crystal; symmetry; theory; remark; net moment [μB/formula unit]
CsCl-type LuIr; -; DFT (r2SCAN); -; 0.1
CrPSe₃; C2/m, no. 12; rev-vdW-DF2; -; 2.77
LaAu₂Al₃; P6/mmm, no. 191; DFT (PBE); -; 0.00
Cr7C3; P63mc; DFT (r2SCAN); -; 0.59
CaI₂; P-3m1, no. 164; r2SCAN+rVV10; -; 0.00
TiSi₃C₄; P3m1, no. 156; hybrid DFT (HSE06); -; 0.00
Ca₃VAl₅; P6₃/mmc, no. 194; DFT (PBE); -; 0.00
La₂CrN₃; Immm, no. 71; DFT (r2SCAN); -; 0.00
LaFeO₃; P3m1, no. 156; PW91+U; another spin order may be lower; 5.0
Sr₆As₂PTe; P2₁/c, no. 14; r2SCAN+rVV10; -; 0.96
Mn6CrO7; P42/mmc; r2SCAN+U; -; 0.00
InN; F-43m; DFT (r2SCAN); -; 0.00